Computed values

## Ca$_2$BiVO$_6$ [Cmc2$_1$], $\mathrm{Bi_{Ca}}$, in the growth that favours it most
r²SCAN with HSE06 band edges results
ΔE$_f$(q = +1) with the Fermi energy at the VBM: -1.81 eV
ΔE$_f$(q = 0) with the Fermi energy at the VBM: 1.25 eV
ΔE$_f$(q = -1) with the Fermi energy at the VBM: 5.05 eV

## InGaZnO$_4$ [P2/m], $\mathrm{Mg_{Zn}}$–$\mathrm{Hf_{In}}$ center, an ordered alloy
HSE06 results
total magnetisation (charge state +1): 0 μB

## Mn2SnS4 [Cmmm], (110) surface, ending in half a plane of Mn over 2 S
r²SCAN results
calculated band gap at the surface: 0.62 eV

## BaPTe$_3$ [P2$_1$/c], (10$\bar{1}$)-oriented surface
r²SCAN results
E$_{vac}$ − E$_{VBM}$: 5.03 eV